When hexagonal Be$_4$Hf$_3$ScGe$_4$ (space group #187) is calculated with r²SCAN, the minimum over directions of the r2SCAN phonon-limited resistivity ρ at 300 K is 14.85 μΩ·cm, the ρ$_{max}$/ρ$_{min}$ over crystal directions in r2SCAN is 1.26, the phonon-limited resistivity at 77 K from the Ziman formula (r2SCAN) is 1.97 μΩ·cm, the temperature coefficient of the phonon-limited resistivity at 300 K in r2SCAN is 0.395 % per K, the Drude relaxation time at 300 K (r2SCAN) is 20.5 fs and the Drude plasma frequency calculated with r2SCAN is 3.87 eV. When CoIn$_5$Sm (space group No. 123) is calculated with r²SCAN, the minimum over directions of the r2SCAN phonon-limited resistivity ρ at 300 K is 10.85 μΩ·cm.